{"compound": "Ga4Ni4Y3", "space_group": "Immm", "method": "DFT-r2SCAN", "mean interband contribution to Im ε between 800 and 2500 nm": 41.4, "spectrally averaged (700–1350 nm) volume-normalised absorption of a small nanosphere in water [μm² per μm³]": 5.5, "spectrally averaged (400–700 nm) volume-normalised absorption of a small nanosphere in water [μm² per μm³]": 19.6}